## BeBiHf (Cmcm, orthorhombic)
r2SCAN+rVV10 results
interlayer sliding barrier: 3.95 meV/Å^2
sliding energy barrier (higher value if there are two interlayer gaps): 3.95 meV/Å^2

## Cl2NSc2 (P-3m1, trigonal)
r2SCAN+rVV10 results
interlayer sliding barrier: 0.95 meV/Å^2
sliding energy barrier (higher value if there are two interlayer gaps): 0.95 meV/Å^2